orthorhombic Pb4SeBr6 in No. 44, conduction electrons by HSE06+SOC -> absolute Seebeck coefficient S(T = 600 K) at doping level N = 1e+18 cm⁻³ -563 μV K⁻¹, absolute Seebeck coefficient S(T = 600 K) at doping level N = 1e+19 cm⁻³ -367 μV K⁻¹, absolute Seebeck coefficient S(T = 600 K) at doping level N = 1e+20 cm⁻³ -189 μV K⁻¹, absolute Seebeck coefficient S(T = 600 K) at doping level N = 1e+21 cm⁻³ -52 μV K⁻¹
hexagonal KSnSb in No. 186, conduction electrons by r2SCAN+SOC (remark: The undoped crystal's own electrons and holes change the coefficient by 10 μV/K or more up to 10¹⁸ per cm³ at 600 K and up to 10¹⁹ at 900 K, and the second set's often at heavier doping and lower temperature too. Those values hang on the gap, and on giving electrons and holes the same relaxation time. r2SCAN usually makes a gap too narrow. HSE06 gives these bands a gap of 0.64 eV) -> absolute Seebeck coefficient S(T = 600 K) at doping level N = 1e+18 cm⁻³ -509 μV K⁻¹, absolute Seebeck coefficient S(T = 600 K) at doping level N = 1e+19 cm⁻³ -394 μV K⁻¹, absolute Seebeck coefficient S(T = 600 K) at doping level N = 1e+20 cm⁻³ -206 μV K⁻¹, absolute Seebeck coefficient S(T = 600 K) at doping level N = 1e+21 cm⁻³ -70 μV K⁻¹
orthorhombic As2O5, conduction electrons by HSE06+SOC -> absolute Seebeck coefficient S(T = 600 K) at doping level N = 1e+18 cm⁻³ -466 μV K⁻¹, absolute Seebeck coefficient S(T = 600 K) at doping level N = 1e+19 cm⁻³ -271 μV K⁻¹, absolute Seebeck coefficient S(T = 600 K) at doping level N = 1e+20 cm⁻³ -105 μV K⁻¹
BaMg2Bi2 in P-3m1, holes by HSE06+SOC -> absolute Seebeck coefficient S(T = 600 K) at doping level N = 1e+18 cm⁻³ 435 μV K⁻¹, absolute Seebeck coefficient S(T = 600 K) at doping level N = 1e+19 cm⁻³ 274 μV K⁻¹, absolute Seebeck coefficient S(T = 600 K) at doping level N = 1e+20 cm⁻³ 116 μV K⁻¹
monoclinic KLiYF5 in No. 14, hole-type charge carriers by HSE06+SOC (remark: The holes are so heavy that they may hop rather than move in bands, which the calculation assumes) -> absolute Seebeck coefficient S(T = 600 K) at doping level N = 1e+18 cm⁻³ 827 μV K⁻¹, absolute Seebeck coefficient S(T = 600 K) at doping level N = 1e+19 cm⁻³ 628 μV K⁻¹, absolute Seebeck coefficient S(T = 600 K) at doping level N = 1e+20 cm⁻³ 430 μV K⁻¹, absolute Seebeck coefficient S(T = 600 K) at doping level N = 1e+21 cm⁻³ 230 μV K⁻¹
CaMg2F6 in C2/m, holes by HSE06+SOC (remark: The holes are so heavy that they may hop rather than move in bands, which the calculation assumes) -> absolute Seebeck coefficient S(T = 600 K) at doping level N = 1e+18 cm⁻³ 901 μV K⁻¹, absolute Seebeck coefficient S(T = 600 K) at doping level N = 1e+19 cm⁻³ 703 μV K⁻¹, absolute Seebeck coefficient S(T = 600 K) at doping level N = 1e+20 cm⁻³ 505 μV K⁻¹, absolute Seebeck coefficient S(T = 600 K) at doping level N = 1e+21 cm⁻³ 306 μV K⁻¹
fresnoite (Ba2TiSi2O8), conduction electrons by r2SCAN+SOC -> absolute Seebeck coefficient S(T = 600 K) at doping level N = 1e+18 cm⁻³ -742 μV K⁻¹, absolute Seebeck coefficient S(T = 600 K) at doping level N = 1e+19 cm⁻³ -543 μV K⁻¹, absolute Seebeck coefficient S(T = 600 K) at doping level N = 1e+20 cm⁻³ -344 μV K⁻¹, absolute Seebeck coefficient S(T = 600 K) at doping level N = 1e+21 cm⁻³ -142 μV K⁻¹
huntite-type HoAl3(BO3)4, conduction electrons by r2SCAN+SOC -> absolute Seebeck coefficient S(T = 600 K) at doping level N = 1e+18 cm⁻³ -761 μV K⁻¹, absolute Seebeck coefficient S(T = 600 K) at doping level N = 1e+19 cm⁻³ -562 μV K⁻¹, absolute Seebeck coefficient S(T = 600 K) at doping level N = 1e+20 cm⁻³ -364 μV K⁻¹, absolute Seebeck coefficient S(T = 600 K) at doping level N = 1e+21 cm⁻³ -165 μV K⁻¹
Ruddlesden-Popper Ba2ZrO4, conduction electrons by HSE06+SOC -> absolute Seebeck coefficient S(T = 600 K) at doping level N = 1e+18 cm⁻³ -580 μV K⁻¹, absolute Seebeck coefficient S(T = 600 K) at doping level N = 1e+19 cm⁻³ -382 μV K⁻¹, absolute Seebeck coefficient S(T = 600 K) at doping level N = 1e+20 cm⁻³ -186 μV K⁻¹, absolute Seebeck coefficient S(T = 600 K) at doping level N = 1e+21 cm⁻³ -48 μV K⁻¹
monoclinic ZnSnSbAs in No. 9, conduction electrons by r2SCAN+SOC (remark: The undoped crystal's own electrons and holes change the coefficient by 10 μV/K or more up to 10¹⁸ per cm³ at 600 K and up to 10¹⁹ at 900 K, and the second set's often at heavier doping and lower temperature too. Those values hang on the gap, and on giving electrons and holes the same relaxation time. r2SCAN usually makes a gap too narrow. HSE06 gives these bands a gap of 0.45 eV) -> absolute Seebeck coefficient S(T = 600 K) at doping level N = 1e+18 cm⁻³ -152 μV K⁻¹, absolute Seebeck coefficient S(T = 600 K) at doping level N = 1e+19 cm⁻³ -168 μV K⁻¹, absolute Seebeck coefficient S(T = 600 K) at doping level N = 1e+20 cm⁻³ -127 μV K⁻¹
anti-NiAs-type NbN, hole-type charge carriers by r2SCAN+SOC (remark: The undoped crystal's own electrons and holes change the coefficient by 10 μV/K or more up to 10²¹ per cm³ at 300 K, up to 10²¹ at 600 K and up to 10²¹ at 900 K, and the second set's often at heavier doping and lower temperature too. Those values hang on the overlap, and on giving electrons and holes the same relaxation time. r2SCAN can close a real gap. HSE06 gives these bands no gap) -> absolute Seebeck coefficient S(T = 600 K) at doping level N = 1e+18 cm⁻³ 12 μV K⁻¹, absolute Seebeck coefficient S(T = 600 K) at doping level N = 1e+19 cm⁻³ 12 μV K⁻¹, absolute Seebeck coefficient S(T = 600 K) at doping level N = 1e+20 cm⁻³ 12 μV K⁻¹, absolute Seebeck coefficient S(T = 600 K) at doping level N = 1e+21 cm⁻³ 14 μV K⁻¹
Ca4GeS5 in I4, electrons by r2SCAN+SOC -> absolute Seebeck coefficient S(T = 600 K) at doping level N = 1e+18 cm⁻³ -602 μV K⁻¹, absolute Seebeck coefficient S(T = 600 K) at doping level N = 1e+19 cm⁻³ -405 μV K⁻¹, absolute Seebeck coefficient S(T = 600 K) at doping level N = 1e+20 cm⁻³ -215 μV K⁻¹, absolute Seebeck coefficient S(T = 600 K) at doping level N = 1e+21 cm⁻³ -70 μV K⁻¹
tetragonal CaSn2S3 in No. 139, conduction electrons by r2SCAN+SOC (remark: The undoped crystal's own electrons and holes change the coefficient by 10 μV/K or more up to 10¹⁹ per cm³ at 600 K and up to 10¹⁹ at 900 K, and the second set's often at heavier doping and lower temperature too. Those values, of which some even have their sign reversed, hang on the gap, and on giving electrons and holes the same relaxation time. r2SCAN usually makes a gap too narrow. HSE06 gives these bands a gap of 0.47 eV) -> absolute Seebeck coefficient S(T = 600 K) at doping level N = 1e+18 cm⁻³ -18 μV K⁻¹, absolute Seebeck coefficient S(T = 600 K) at doping level N = 1e+19 cm⁻³ -299 μV K⁻¹, absolute Seebeck coefficient S(T = 600 K) at doping level N = 1e+20 cm⁻³ -151 μV K⁻¹, absolute Seebeck coefficient S(T = 600 K) at doping level N = 1e+21 cm⁻³ -56 μV K⁻¹
monoclinic YSiF7 in No. 4, conduction electrons by r2SCAN+SOC (remark: The electrons are so heavy that they may hop rather than move in bands, which the calculation assumes) -> absolute Seebeck coefficient S(T = 600 K) at doping level N = 1e+18 cm⁻³ -777 μV K⁻¹, absolute Seebeck coefficient S(T = 600 K) at doping level N = 1e+19 cm⁻³ -579 μV K⁻¹, absolute Seebeck coefficient S(T = 600 K) at doping level N = 1e+20 cm⁻³ -380 μV K⁻¹, absolute Seebeck coefficient S(T = 600 K) at doping level N = 1e+21 cm⁻³ -182 μV K⁻¹
trigonal ZnS in No. 156, hole-type charge carriers by r2SCAN+SOC -> absolute Seebeck coefficient S(T = 600 K) at doping level N = 1e+18 cm⁻³ 665 μV K⁻¹, absolute Seebeck coefficient S(T = 600 K) at doping level N = 1e+19 cm⁻³ 468 μV K⁻¹, absolute Seebeck coefficient S(T = 600 K) at doping level N = 1e+20 cm⁻³ 275 μV K⁻¹, absolute Seebeck coefficient S(T = 600 K) at doping level N = 1e+21 cm⁻³ 111 μV K⁻¹
BaAg2GeSe4 in I222, holes by r2SCAN+SOC (remark: The undoped crystal's own electrons and holes change the coefficient by 10 μV/K or more up to 10¹⁸ per cm³ at 600 K and up to 10¹⁹ at 900 K, and the second set's often at heavier doping and lower temperature too. Those values hang on the gap, and on giving electrons and holes the same relaxation time. r2SCAN usually makes a gap too narrow. HSE06 gives these bands a gap of 0.93 eV) -> absolute Seebeck coefficient S(T = 600 K) at doping level N = 1e+18 cm⁻³ 360 μV K⁻¹, absolute Seebeck coefficient S(T = 600 K) at doping level N = 1e+19 cm⁻³ 269 μV K⁻¹, absolute Seebeck coefficient S(T = 600 K) at doping level N = 1e+20 cm⁻³ 106 μV K⁻¹
rhombohedral Li2BaCd2Ge2 in No. 166, hole-type charge carriers by HSE06+SOC -> absolute Seebeck coefficient S(T = 600 K) at doping level N = 1e+18 cm⁻³ -19 μV K⁻¹, absolute Seebeck coefficient S(T = 600 K) at doping level N = 1e+19 cm⁻³ -19 μV K⁻¹, absolute Seebeck coefficient S(T = 600 K) at doping level N = 1e+20 cm⁻³ -18 μV K⁻¹
tetragonal Ag2AlBS4 in No. 82, hole-type charge carriers by HSE06+SOC -> absolute Seebeck coefficient S(T = 600 K) at doping level N = 1e+18 cm⁻³ 732 μV K⁻¹, absolute Seebeck coefficient S(T = 600 K) at doping level N = 1e+19 cm⁻³ 534 μV K⁻¹, absolute Seebeck coefficient S(T = 600 K) at doping level N = 1e+20 cm⁻³ 339 μV K⁻¹, absolute Seebeck coefficient S(T = 600 K) at doping level N = 1e+21 cm⁻³ 165 μV K⁻¹
tetragonal TbIrSi3 in No. 107, conduction electrons by r2SCAN+SOC (remark: The undoped crystal's own electrons and holes change the coefficient by 10 μV/K or more up to 10²¹ per cm³ at 300 K, up to 10²¹ at 600 K and up to 10²¹ at 900 K, and the second set's often at heavier doping and lower temperature too. Those values, of which some even have their sign reversed, hang on the overlap, and on giving electrons and holes the same relaxation time. In the DFT code and without spin-orbit coupling, HSE06 gives these bands no gap) -> absolute Seebeck coefficient S(T = 600 K) at doping level N = 1e+18 cm⁻³ 4 μV K⁻¹, absolute Seebeck coefficient S(T = 600 K) at doping level N = 1e+19 cm⁻³ 4 μV K⁻¹, absolute Seebeck coefficient S(T = 600 K) at doping level N = 1e+20 cm⁻³ 3 μV K⁻¹, absolute Seebeck coefficient S(T = 600 K) at doping level N = 1e+21 cm⁻³ 2 μV K⁻¹
rhombohedral CdAl4P4Se in No. 160, conduction electrons by r2SCAN+SOC -> absolute Seebeck coefficient S(T = 600 K) at doping level N = 1e+18 cm⁻³ -566 μV K⁻¹, absolute Seebeck coefficient S(T = 600 K) at doping level N = 1e+19 cm⁻³ -369 μV K⁻¹, absolute Seebeck coefficient S(T = 600 K) at doping level N = 1e+20 cm⁻³ -182 μV K⁻¹, absolute Seebeck coefficient S(T = 600 K) at doping level N = 1e+21 cm⁻³ -44 μV K⁻¹
rhombohedral RbBe2(BO3)F2 in No. 155, hole-type charge carriers by HSE06+SOC -> absolute Seebeck coefficient S(T = 600 K) at doping level N = 1e+18 cm⁻³ 780 μV K⁻¹, absolute Seebeck coefficient S(T = 600 K) at doping level N = 1e+19 cm⁻³ 582 μV K⁻¹, absolute Seebeck coefficient S(T = 600 K) at doping level N = 1e+20 cm⁻³ 383 μV K⁻¹, absolute Seebeck coefficient S(T = 600 K) at doping level N = 1e+21 cm⁻³ 187 μV K⁻¹
orthorhombic SnO in No. 29, hole-type charge carriers by r2SCAN+SOC -> absolute Seebeck coefficient S(T = 600 K) at doping level N = 1e+18 cm⁻³ 632 μV K⁻¹, absolute Seebeck coefficient S(T = 600 K) at doping level N = 1e+19 cm⁻³ 434 μV K⁻¹, absolute Seebeck coefficient S(T = 600 K) at doping level N = 1e+20 cm⁻³ 241 μV K⁻¹, absolute Seebeck coefficient S(T = 600 K) at doping level N = 1e+21 cm⁻³ 80 μV K⁻¹
orthorhombic SiNF in No. 31, conduction electrons by r2SCAN+SOC -> absolute Seebeck coefficient S(T = 600 K) at doping level N = 1e+18 cm⁻³ -654 μV K⁻¹, absolute Seebeck coefficient S(T = 600 K) at doping level N = 1e+19 cm⁻³ -456 μV K⁻¹, absolute Seebeck coefficient S(T = 600 K) at doping level N = 1e+20 cm⁻³ -258 μV K⁻¹, absolute Seebeck coefficient S(T = 600 K) at doping level N = 1e+21 cm⁻³ -79 μV K⁻¹
tetragonal SrSbSe2F in No. 129, conduction electrons by r2SCAN+SOC (remark: The undoped crystal's own electrons and holes change the coefficient by 10 μV/K or more up to 10¹⁹ per cm³ at 300 K, up to 10²⁰ at 600 K and up to 10²⁰ at 900 K, and the second set's often at heavier doping and lower temperature too. Those values, of which some even have their sign reversed, hang on the gap, and on giving electrons and holes the same relaxation time. r2SCAN usually makes a gap too narrow. HSE06 gives these bands a gap of 0.06 eV) -> absolute Seebeck coefficient S(T = 600 K) at doping level N = 1e+18 cm⁻³ -3 μV K⁻¹, absolute Seebeck coefficient S(T = 600 K) at doping level N = 1e+19 cm⁻³ -39 μV K⁻¹, absolute Seebeck coefficient S(T = 600 K) at doping level N = 1e+20 cm⁻³ -155 μV K⁻¹, absolute Seebeck coefficient S(T = 600 K) at doping level N = 1e+21 cm⁻³ -95 μV K⁻¹
La2Zn6Ge3 in P-62m, holes by HSE06+SOC -> absolute Seebeck coefficient S(T = 600 K) at doping level N = 1e+18 cm⁻³ -44 μV K⁻¹, absolute Seebeck coefficient S(T = 600 K) at doping level N = 1e+19 cm⁻³ -43 μV K⁻¹, absolute Seebeck coefficient S(T = 600 K) at doping level N = 1e+20 cm⁻³ -36 μV K⁻¹, absolute Seebeck coefficient S(T = 600 K) at doping level N = 1e+21 cm⁻³ 60 μV K⁻¹
α-AgSbS2 in No. 15, hole-type charge carriers by r2SCAN+SOC -> absolute Seebeck coefficient S(T = 600 K) at doping level N = 1e+18 cm⁻³ 742 μV K⁻¹, absolute Seebeck coefficient S(T = 600 K) at doping level N = 1e+19 cm⁻³ 543 μV K⁻¹, absolute Seebeck coefficient S(T = 600 K) at doping level N = 1e+20 cm⁻³ 347 μV K⁻¹, absolute Seebeck coefficient S(T = 600 K) at doping level N = 1e+21 cm⁻³ 160 μV K⁻¹
NaCl-type HoAs, hole-type charge carriers by r2SCAN+SOC (remark: The undoped crystal's own electrons and holes change the coefficient by 10 μV/K or more up to 10²⁰ per cm³ at 300 K, up to 10²¹ at 600 K and up to 10²¹ at 900 K, and the second set's often at heavier doping and lower temperature too. Those values, of which some even have their sign reversed, hang on the overlap, and on giving electrons and holes the same relaxation time. r2SCAN can close a real gap. In the DFT code and without spin-orbit coupling, HSE06 gives these bands no gap) -> absolute Seebeck coefficient S(T = 600 K) at doping level N = 1e+18 cm⁻³ -14 μV K⁻¹, absolute Seebeck coefficient S(T = 600 K) at doping level N = 1e+19 cm⁻³ -14 μV K⁻¹, absolute Seebeck coefficient S(T = 600 K) at doping level N = 1e+20 cm⁻³ -11 μV K⁻¹, absolute Seebeck coefficient S(T = 600 K) at doping level N = 1e+21 cm⁻³ 20 μV K⁻¹
orthorhombic LiGe2N3 in No. 36, hole-type charge carriers by r2SCAN+SOC -> absolute Seebeck coefficient S(T = 600 K) at doping level N = 1e+18 cm⁻³ 841 μV K⁻¹, absolute Seebeck coefficient S(T = 600 K) at doping level N = 1e+19 cm⁻³ 643 μV K⁻¹, absolute Seebeck coefficient S(T = 600 K) at doping level N = 1e+20 cm⁻³ 445 μV K⁻¹, absolute Seebeck coefficient S(T = 600 K) at doping level N = 1e+21 cm⁻³ 252 μV K⁻¹
monoclinic NaAu(SO4)2 in No. 14, conduction electrons by HSE06+SOC (remark: The electrons are so heavy that they may hop rather than move in bands, which the calculation assumes) -> absolute Seebeck coefficient S(T = 600 K) at doping level N = 1e+18 cm⁻³ -833 μV K⁻¹, absolute Seebeck coefficient S(T = 600 K) at doping level N = 1e+19 cm⁻³ -635 μV K⁻¹, absolute Seebeck coefficient S(T = 600 K) at doping level N = 1e+20 cm⁻³ -436 μV K⁻¹, absolute Seebeck coefficient S(T = 600 K) at doping level N = 1e+21 cm⁻³ -232 μV K⁻¹
orthorhombic GeF2 in No. 19, hole-type charge carriers by HSE06+SOC -> absolute Seebeck coefficient S(T = 600 K) at doping level N = 1e+18 cm⁻³ 679 μV K⁻¹, absolute Seebeck coefficient S(T = 600 K) at doping level N = 1e+19 cm⁻³ 481 μV K⁻¹, absolute Seebeck coefficient S(T = 600 K) at doping level N = 1e+20 cm⁻³ 286 μV K⁻¹, absolute Seebeck coefficient S(T = 600 K) at doping level N = 1e+21 cm⁻³ 117 μV K⁻¹
half-Heusler ThRhSb, hole-type charge carriers by r2SCAN+SOC (remark: The undoped crystal's own electrons and holes change the coefficient by 10 μV/K or more up to 10¹⁹ per cm³ at 900 K, and the second set's often at heavier doping and lower temperature too. Those values hang on the gap, and on giving electrons and holes the same relaxation time. HSE06 gives these bands a gap of 1.15 eV) -> absolute Seebeck coefficient S(T = 600 K) at doping level N = 1e+18 cm⁻³ 701 μV K⁻¹, absolute Seebeck coefficient S(T = 600 K) at doping level N = 1e+19 cm⁻³ 505 μV K⁻¹, absolute Seebeck coefficient S(T = 600 K) at doping level N = 1e+20 cm⁻³ 314 μV K⁻¹, absolute Seebeck coefficient S(T = 600 K) at doping level N = 1e+21 cm⁻³ 158 μV K⁻¹
orthorhombic Bi2O3 in No. 60, hole-type charge carriers by HSE06+SOC -> absolute Seebeck coefficient S(T = 600 K) at doping level N = 1e+18 cm⁻³ 709 μV K⁻¹, absolute Seebeck coefficient S(T = 600 K) at doping level N = 1e+19 cm⁻³ 511 μV K⁻¹, absolute Seebeck coefficient S(T = 600 K) at doping level N = 1e+20 cm⁻³ 314 μV K⁻¹, absolute Seebeck coefficient S(T = 600 K) at doping level N = 1e+21 cm⁻³ 125 μV K⁻¹